We ran PBEsol on Mn3Fe3PtCo in P4mm (remark: doubtful; another spin order may be lower) and found that its magnetic moment is 5.69 μB/formula unit.
We ran r2SCAN on Cs2RbKBr4 in R-3m, #166 and found that its net magnetic moment is 0.00 μB/formula unit.